Simulation summary

Within HSE06, BaAuTiTaO6 (F-43m, No. 216) is found to have a calculated min. direct gap of 2.76 eV, a calculated fundamental gap including spin–orbit effects of 1.66 eV, a volumetric mass density of 8.74 g/cm³ and a signed distance to the hull of all other phases (positive above) of 252 meV per atom.

Rb2Nb3O5Cl7 (C2/c) was studied in HSE06, where its calculated min. direct gap equals 3.71 eV and its calculated fundamental gap including spin–orbit effects equals 3.69 eV.

Within HSE06, C30H24MnN4O8 (P-1, No. 2) is found to have a calculated min. direct gap of 2.58 eV.

Within r2SCAN+rVV10, ZrSnS4 (C2/m, No. 12) is found to have a calculated min. direct gap of 0.87 eV and a calculated fundamental gap including spin–orbit effects of 0.33 eV.